HfV3O9 (Cc) | r2SCAN+U | cell volume V (52 atoms): 874.1 Å³
Tc2SBr2Cl4 (C2/m) | r2SCAN+rVV10 | cell volume V: 426.2 Å³ | number of atoms in the cell: 18 | volume per atom: 23.68 Å³
Rh5Cu (P4/mmm) | vdW-DF2 | cell volume V (Z = 1): 90.37 Å³
Cu3SbSe3 (Pnma) | r2SCAN | cell volume V: 581.6 Å³ | number of atoms in the cell: 28 | volume per atom: 20.77 Å³
KCd(OCN)3 (Pnma) | r2SCAN | cell volume V: 676.3 Å³ | number of atoms in the cell: 44
B2 LuAu | SevenNet-0 (machine-learned potential) | cell volume V (2 atoms): 44.04 Å³
SrMgSn (Pnma) | PET-OMAD-S (machine-learned potential) | cell volume V: 344.5 Å³ | number of atoms in the cell: 12
ordered Ga0.25Al0.75N (Pmn21) | PET-OMAD-S (machine-learned potential) | cell volume V: 171.1 Å³ | number of atoms in the cell: 16
Cu6GaGe (P-6m2) | r2SCAN-L | cell volume V: 100.2 Å³ | number of atoms in the cell: 8 | volume per atom: 12.53 Å³
CdV2B2O7 (R-3c) | PBE+U | cell volume V (hexagonal axes, Z = 6): 1062 Å³
niobium pentoxide (Pbam) | CHGNet 0.3.0 (machine-learned potential) (remark: doubtful: it relaxed to a cell whose proportions differ from the given one's by over 8%) | cell volume V: 258.9 Å³ | number of atoms in the cell: 14
Ca2Ni9O13 (C2/m) | PBE+U | cell volume V: 485.3 Å³ | number of atoms in the cell: 48
CoCuAl2 (Fm-3m) | PET-OMat-S (machine-learned potential) | cell volume V (Z = 4): 198.4 Å³
ordered RhAsSe0.5S0.5 (P21) | r2SCAN | cell volume V (12 atoms): 204.6 Å³
Ni3Pt4Cu (P4/mmm) | EAM (force field) | cell volume V: 101.2 Å³ | number of formula units Z: 1 | volume per atom: 12.65 Å³
ZnAlPSe (R3m) | WC | cell volume V (hexagonal axes, 12 atoms): 255.3 Å³
gallium tantalate (P-421m) | r2SCAN | cell volume V: 130.0 Å³ | number of formula units Z: 2
WRu3O8 (Pmmm) | r2SCAN | cell volume V: 128.7 Å³ | number of formula units Z: 1
NbSnSSe3 (P3m1) | rVV10 | cell volume V: 142.0 Å³ | number of formula units Z: 1
MnZnSn (P4/nmm) | r2SCAN (remark: not the ground state) | cell volume V (Z = 2): 109.8 Å³
LiInGeS4 (I-4) | PET-OMAD-S+D3(BJ) (machine-learned potential) | cell volume V: 307.3 Å³ | number of formula units Z: 2
CoTeS (Pmn21) | PBEsol | cell volume V: 102.7 Å³ | number of atoms in the cell: 6 | volume per atom: 17.11 Å³
ordered Sn0.25Si0.25Ge0.5 (P3m1) | MACE-MPA-0 (machine-learned potential) | cell volume V: 303.1 Å³ | number of atoms in the cell: 12
Ag2CuSbTe4 (I-42m) | r2SCAN | cell volume V: 501.0 Å³ | number of atoms in the cell: 16 | volume per atom: 31.31 Å³
ZrTaSiGe (Pmm2) | r2SCAN | cell volume V: 139.2 Å³ | number of formula units Z: 2
MoSnS3Se (C2/m) | PBEsol | cell volume V: 535.5 Å³ | number of formula units Z: 4 | volume per atom: 22.31 Å³
MgZr2In (P4/mmm) | PBEsol | cell volume V: 84.47 Å³ | number of atoms in the cell: 4
Sc4TiMn24 (I-43m) | PBE | cell volume V (Z = 2): 708.2 Å³
Rh4NiFe5 (P3m1) | r2SCAN | cell volume V (Z = 1): 128.3 Å³
A15 Nb3Bi | r2SCAN | cell volume V (8 atoms): 153.4 Å³
CuAgO3 (C2) | MACE-MPA-0 (machine-learned potential) | cell volume V (20 atoms): 242.7 Å³
RbTaOCl4 (P2/c) | r2SCAN+rVV10 | cell volume V: 339.6 Å³ | number of atoms in the cell: 14